Computed values

formula & symmetry & functional & result & lab value \\
\hline
ULa₂Se₅ & Pnma, No. 62 & r2SCAN+rVV10 & formation energy relative to the convex hull 0.0 meV/atom; atomization energy per atom 5.59 eV atom⁻¹; volumetric mass density 7.18 g/cm3; energy of formation including the spin-orbit interaction -2.097 eV atom⁻¹ & - \\
Li3Mn2USe6 & C2/m & r2SCAN & formation energy relative to the convex hull 0.0 meV/atom; atomization energy per atom 3.94 eV atom⁻¹; volumetric mass density 5.57 g/cm3; energy of formation including the spin-orbit interaction -1.291 eV atom⁻¹ & - \\
UZr2Se6 & P-31m & r2SCAN+rVV10 & formation energy relative to the convex hull 35 meV/atom; atomization energy per atom 5.31 eV atom⁻¹; volumetric mass density 6.03 g/cm3; energy of formation including the spin-orbit interaction -1.521 eV atom⁻¹ & - \\
AlGaMnSe₄ & I4̄, No. 82 & r2SCAN+rVV10 & formation energy relative to the convex hull 0.0 meV/atom; atomization energy per atom 3.89 eV atom⁻¹; volumetric mass density 4.50 g/cm3 & - \\
BiNaCs & P1̄, No. 2 & r2SCAN+rVV10 & formation energy relative to the convex hull 50 meV/atom; atomization energy per atom 1.96 eV atom⁻¹; volumetric mass density 4.78 g/cm3; energy of formation including the spin-orbit interaction -0.477 eV atom⁻¹ & - \\
LaBa₂KS₄ & P2/m, No. 10 & r2SCAN+rVV10 & formation energy relative to the convex hull 63 meV/atom; atomization energy per atom 5.00 eV atom⁻¹; volumetric mass density 4.00 g/cm3 & - \\
Ca2GeSe3 & Immm & r2SCAN+rVV10 & formation energy relative to the convex hull 68 meV/atom; atomization energy per atom 4.34 eV atom⁻¹; volumetric mass density 4.36 g/cm3 & - \\
MoO₃ & Cmcm, No. 63 & r2SCAN+rVV10 & formation energy relative to the convex hull 47 meV/atom; atomization energy per atom 5.68 eV atom⁻¹; volumetric mass density 4.87 g/cm3 & MoO3 (rhombic, Pnma): cohesive energy 5.5367 eV per atom (0 K), density 4.7 g/cm³ \\
Cr₁₂Al₂Zn₃Se₂₄ & I4̄m2, No. 119 & r2SCAN & formation energy relative to the convex hull 4 meV/atom; atomization energy per atom 3.66 eV atom⁻¹; volumetric mass density 5.26 g/cm3 & - \\
ZrGeTe₃Se & Cmc2₁, No. 36 & r2SCAN+rVV10 & formation energy relative to the convex hull 6 meV/atom; atomization energy per atom 4.07 eV atom⁻¹; volumetric mass density 5.94 g/cm3; energy of formation including the spin-orbit interaction -0.694 eV atom⁻¹ & - \\
C14H10N2O & P-1 & r2SCAN+rVV10 & formation energy relative to the convex hull 184 meV/atom; atomization energy per atom 5.39 eV atom⁻¹; volumetric mass density 1.44 g/cm3 & - \\
AsSF & P21/m & r2SCAN+rVV10 & formation energy relative to the convex hull 54 meV/atom; atomization energy per atom 3.40 eV atom⁻¹; volumetric mass density 3.38 g/cm3 & - \\
MnBaO₂Br & Cmcm, No. 63 & r2SCAN+U & formation energy relative to the convex hull 0.0 meV/atom; volumetric mass density 4.57 g/cm3 & - \\
IrMgBr₆ & C2/m, No. 12 & r2SCAN+rVV10 & formation energy relative to the convex hull 70 meV/atom; atomization energy per atom 3.05 eV atom⁻¹; volumetric mass density 5.10 g/cm3; energy of formation including the spin-orbit interaction -0.779 eV atom⁻¹ & - \\
NpNa₂O₂Cl₄ & C2/m, No. 12 & r2SCAN & formation energy relative to the convex hull 35 meV/atom; atomization energy per atom 4.16 eV atom⁻¹; volumetric mass density 3.65 g/cm3; energy of formation including the spin-orbit interaction -2.240 eV atom⁻¹ & - \\
Ca₆N₃HBr₂ & P3̄m1, No. 164 & r2SCAN & formation energy relative to the convex hull 6 meV/atom; atomization energy per atom 4.06 eV atom⁻¹; volumetric mass density 3.25 g/cm3 & - \\